DFT results

[DFT (PBEsol)] Sc4Ru7Ge6 in Im-3m, Si-on-Ge substitution (SiGe), substitution level 1/12: substitutional energy = -0.42 eV
[DFT (r2SCAN)] V2NiPd3 in Pmm2: 3d-projected electron count per V site in the occupied bands = 3.8, mean energy of the filled vanadium 3d states measured from the Fermi level = -1.86 eV, 3d-projected electron count per Ni site in the occupied bands = 8.8, mean energy of the filled nickel 3d states measured from the Fermi level = -1.76 eV, 4d-projected electron count per Pd site in the occupied bands = 9.2, mean energy of the filled palladium 4d states measured from the Fermi level = -3.59 eV
[DFT (r2SCAN)] CuP2 in P21/c, (100) surface: surface energy per unit area = 0.51 J/m²
[r2SCAN+rVV10 with HSE06 band edges] CuAlSnSe4 in I-4, antisite Sn on the Cu sublattice (SnCu) (remark: further charges may be stable): (3+/2+) triple donor level above the valence band = 0.21 eV, (3+/2+) triple donor level below the conduction band = 1.38 eV, (2+/1+) double donor level above the valence band = 0.41 eV, (2+/1+) double donor level below the conduction band = 1.18 eV, (1+/0) donor level above the valence band = 1.56 eV, (1+/0) donor level below the conduction band = 0.02 eV